Within r2SCAN meta-GGA, FePt2Cu in Pmmm, no. 47 is found to have an elastic constant (C44) of 114 GPa, an elastic constant (C55) of 64.5 GPa and an elastic constant (C66) of 110 GPa.
barium nickel fluoride in Cmc2_1, no. 36 was studied in r²SCAN+U, where its elastic constant (C11) equals 151 GPa, its elastic constant (C12) equals 37.8 GPa, its elastic constant (C13) equals 63.9 GPa, its elastic constant (C22) equals 79.1 GPa, its elastic constant (C23) equals 33.6 GPa and its elastic constant (C33) equals 97.4 GPa.
Within r²SCAN+rVV10, In2GaBi in P4/mmm, no. 123 (remark: elastically unstable) is found to have an elastic constant (C11) of 41.4 GPa, an elastic constant (C12) of 51.9 GPa, an elastic constant (C13) of 45.3 GPa, an elastic constant (C33) of 52.2 GPa, an elastic constant (C44) of 4.1 GPa and an elastic constant (C66) of 14.7 GPa.
Within r2SCAN meta-GGA, Y2NiRuZn in Imm2, no. 44 is found to have an elastic constant (C44) of 20.0 GPa, an elastic constant (C55) of 46.3 GPa and an elastic constant (C66) of 41.5 GPa.